Calculated properties

| compound | symmetry | theory | mean interband ε″ (800–2500 nm) |
|---|---|---|---|
| Eu3Ga4Ge6 | C2/m | DFT (r2SCAN) | 18 |
| TaNbInC | P-3m1 | DFT (r2SCAN) | 26 |
| Ti2AuIn | P4/mmm | DFT (r2SCAN) | 25 |
| Ti2NbRh5 | Pbam | DFT (r2SCAN) | 47 |
| Ca3PdAl3Ge2 | P-62m | DFT (r2SCAN) | 19 |
| Y4Ag3Ga | R-3m | DFT (r2SCAN) | 22 |
| HfPS | Immm | DFT (r2SCAN) | 7.3 |
| Ni3Cu | P4/mmm | DFT (r2SCAN) | 57 |
| Ru6ZnSi5 | Immm | DFT (r2SCAN) | 7.2 |
| Ca7Tl3N2 | Cmmm | DFT (r2SCAN) | 7.8 |
| Pt7Sn3 | C2/m | DFT (r2SCAN) | 35 |
| Au2AgAl | P4/mmm | DFT (r2SCAN) | 36 |
| Y2RuPd | P4/mmm | DFT (r2SCAN) | 28 |
| Sc2WRu3 | Cmmm | DFT (r2SCAN) | 30 |
| LaSnSe | I4/mmm | r2SCAN+rVV10 | 8.3 |
| HfPt12In3 | P4/mmm | DFT (r2SCAN) | 32 |